Computed values

intermetallic RuAl2 [I4/mmm] was studied in r2SCAN+rVV10, where its magnetic moment equals 0.00 μ_B/atom.